crystal	space group	case	theory	remark	top optical phonon [cm⁻¹]
InGaMgO4	Imma	-	GGA-PBEsol	without LO-TO splitting	626
SrLi2Au2Al2	R-3m	-	HSE	without LO-TO splitting	349
Ru2Co3Rh	Pmm2	-	MACE-MPA-0 (machine-learned potential)	without LO-TO splitting	211
PtCu2Al	I-4m2	using the PtNi2Al cell parameters	GGA-PBEsol	without LO-TO splitting	328